| Compound | Space group | System | Functional | Result |
|---|---|---|---|---|
| CsK2 | P63/mmc | (10-11) surface, ending in Cs over K | r2SCAN | work function Φ 2.09 eV |
| Co$_5$Pt$_2$ | C2/m, #12 | - | r2SCAN | ΔH$_f$ -0.07 eV/atom |
| BaSn5Te6 | C2/m | - | r2SCAN+rVV10 | effective mass of holes at 4° to the ab-plane normal 0.11 mₑ; b-axis hole effective mass 0.15 mₑ; m$_h$ at 4° to [100] 0.23 mₑ |
| CsCoIO$_6$ | P312, #149 | - | r2SCAN | ⟨V$_{Bader}$⟩(Cs) 36.9 Å³; ⟨V$_{Bader}$⟩(Co) 6.8 Å³; ⟨V$_{Bader}$⟩(I) 8.9 Å³; ⟨V$_{Bader}$⟩(O) 14.7 Å³ |